DFT results

| crystal | space group | system | method | remark | result |
|---|---|---|---|---|---|
| Na2CePrSe4 (sodium cerium praseodymium selenide) | #10 | - | r2SCAN+rVV10 | - | formation energy per atom -1.95 eV per atom |
| PS3F | #7 | - | PET-MAD-S 1.6+D3(BJ) (machine-learned potential) | without LO-TO splitting | highest-frequency Γ mode without LO–TO splitting 849 cm-1 |
| Cu2(CH4N2S)(CN)2 | #4 | - | DFT (r2SCAN) | - | high-frequency edge of the phonon DOS 3615 cm-1; DOS-weighted average phonon frequency ωav 852 cm-1; Debye temperature from the mean phonon frequency 1635 K; maximum phonon gap width Δω_max 1320 cm-1; phonon zero-point energy EZP 158.5 meV/atom; specific isochoric heat capacity cv at T = 298 K 0.809 J g⁻¹ K⁻¹ |
| intermetallic CaCoIr | #74 | - | DFT (r2SCAN) | - | magnitude of the Co spin magnetic moment with spin-orbit coupling 1.79 μB |
| intermetallic Ta4FeAl | #124 | - | r2SCAN + spin-orbit coupling | - | magnetic anisotropy constant K -4.14 MJ/m³; anisotropy energy E_ani -2.6 meV per magnetic atom |
| AlN (aluminum nitride) | #136 | ε_biax = +2% in the (110) plane, all other strains zero | MEAM (force field) | doubtful: it relaxed to a cell whose proportions differ from the given one's by over 8% | strain energy Es 13.74 meV/atom; average of the two in-plane principal stresses (tension taken as positive) 9.650 GPa |
| intermetallic Hf5MnRu4 | #123 | - | DFT (r2SCAN) | - | ⟨q_Bader⟩(Hf) 1.48 e; ⟨q_Bader⟩(Mn) -1.12 e; ⟨q_Bader⟩(Ru) -1.57 e |
| RbYCuBr5 | C2/c | - | hybrid DFT (HSE06) | - | computed Eg^dir 3.59 eV; computed band-gap energy (incl. SOC) 3.57 eV |
| AgTeO3 | #11 | missing Te atom, 2e site (0.52, 0.25, 0.68), in equilibrium with the decomposition products of the host | r2SCAN with HSE06 band edges | - | formation energy E_f of the defect with charge -3 for a Fermi level at the top of the valence band 7.63 eV; formation energy E_f of the defect with charge -4 for a Fermi level at the top of the valence band 10.26 eV |
| SiS2-type BeI2 | - | - | r2SCAN+rVV10 with HSE06 band edges | - | EC − EF at the n-type dopability limit 1.40 eV |
| C18H22NiO14 | #2 | - | r2SCAN+rVV10 | - | n-type DOS effective mass 5.8 m_0; Nc at 300 K 3.5e+20 per cm³; splitting between the lowest CB and the next like-spin CB 0.00 eV; hole DOS mass mdh 18 m_0; effective valence band density of states (300 K) 1.9e+21 per cm³; valence-band separation Ev1 − Ev2 within the VBM spin channel 0.00 eV |
| Ga5Sb3Te3 | #25 | - | hybrid DFT (HSE06) | - | average volume per atom 30.7 Å³/atom |
| Co2PdNb4Se12 (cobalt palladium niobium selenide) | #12 | (40-1) surface plane, terminated by a half-occupied layer of Se over Se (out of PdSe2), Se, Co, Nb, Nb, Se, 2 Se, Se, PdSe (out of PdSe2), Se, a half-occupied layer of Se and Se | r2SCAN+rVV10 | - | work function 5.45 eV |
| Cr3C2 (chromium carbide) | #63 | Sn incorporated on the Cr sublattice (site 1 of 2), substitution level 1/18 | DFT (r2SCAN) | - | density of states within about 0.4 eV of the Fermi energy 0.723 states/eV per atom |
| RbRhF6 | R-3 | - | DFT (r2SCAN) | - | paramagnetic Curie temperature θp -9.2 K |
| InCuO (indium copper oxide) | #166 | - | DFT-PBEsol | doubtful: the average over energy may be far from the value at the Fermi level itself, and can even change the other way | density of states within about 0.4 eV of the Fermi energy 0.233 states/eV per atom |